Computed values

Zn3Se2Te (Imm2, #44), under biaxial strain of +3% in the (001) plane, other dimensions fixed by DFT-PBEsol → energy relative to the unstrained structure 16.44 meV/atom, mean in-plane stress σ_∥ (positive = tensile) 3.412 GPa
CdO (Fm-3m), +2.25% uniaxial strain along [001], other dimensions held by DFT (LDA) → energy relative to the unstrained structure 4.065 meV/atom, uniaxial stress (tension positive) 4.690 GPa
SrCO3 (R3m), -2.25% biaxial strain in the (11-20) plane by MS0 → energy relative to the unstrained structure 5.659 meV/atom, mean in-plane stress σ_∥ (positive = tensile) -2.739 GPa
InS (R3m, #160), under biaxial strain of -3.6% in the (0001) plane, other dimensions fixed by r2SCAN+D3(BJ) → energy relative to the unstrained structure 26.06 meV/atom, mean in-plane stress σ_∥ (positive = tensile) -4.670 GPa
Ga5AlP2As4 (R3, #146), +3.6% axial strain along [1-100] at fixed cross-section by DFT-r2SCAN → energy relative to the unstrained structure 12.40 meV/atom, uniaxial stress (tension positive) 4.860 GPa
K2RbBiF6 (R3, #146), under biaxial strain of +3% in the (11-20) plane, other dimensions fixed by DFT (LDA) → energy relative to the unstrained structure 7.134 meV/atom, mean in-plane stress σ_∥ (positive = tensile) 1.860 GPa
K2Li2HfS4 (C2/m, #12), shear strain of +1.12% between the [010] and [001] directions by DFT-PBEsol → energy relative to the unstrained structure 0.126 meV/atom, stress in shear 0.174 GPa
Cu2TeBr6 (R-3, #148), +2.4% uniaxial deformation along [1-100] by rVV10 → energy relative to the unstrained structure 1.377 meV/atom, uniaxial stress (tension positive) 0.620 GPa
GeSi3 (Cc), -3% uniaxial strain along [100] by Tersoff (force field) → energy relative to the unstrained structure 5.662 meV/atom, uniaxial stress (tension positive) -3.143 GPa
SiO2 (Ibam, #72), -2.4% uniaxial deformation along [100] by DFT-PBEsol → energy relative to the unstrained structure 0.920 meV/atom, uniaxial stress (tension positive) -0.981 GPa
β-SnSe (Cmcm, #63), -1% uniaxial deformation along [001] by r2SCAN+rVV10 → energy relative to the unstrained structure 0.519 meV/atom, uniaxial stress (tension positive) -0.616 GPa
2H delafossite CuAlO2, +1.6% uniaxial deformation along [11-20] by DFT-r2SCAN → energy relative to the unstrained structure 2.117 meV/atom, uniaxial stress (tension positive) 4.475 GPa